First-principles data

r²SCAN predicts that SnCu [Cmcm] has a volume of the conventional unit cell of 145.5 Å³ and a number of formula units Z of 4.